MgCN2 (space group R-3m) was studied in DFT (r2SCAN), where its EFG tensor eigenvalue V_zz for Mg equals 0.57 ×10²¹ V/m², its asymmetry parameter of the electric field gradient at Mg equals 0.00, its Mg NQCC (absolute value) equals 2.75 MHz, its highest pure quadrupole resonance frequency of magnesium equals 0.825 MHz, its EFG tensor eigenvalue V_zz for C equals -4.53 ×10²¹ V/m² and its asymmetry parameter of the electric field gradient at C equals 0.00.
La3Au3Sb4 (space group I-43d) was studied in r2SCAN+rVV10, where its EFG tensor eigenvalue V_zz for La equals 4.41 ×10²¹ V/m², its asymmetry parameter of the electric field gradient at La equals 0.00, its La NQCC (absolute value) equals 22.0 MHz, its highest pure quadrupole resonance frequency of lanthanum equals 4.71 MHz, its EFG tensor eigenvalue V_zz for Sb equals -25.2 ×10²¹ V/m² and its asymmetry parameter of the electric field gradient at Sb equals 0.00.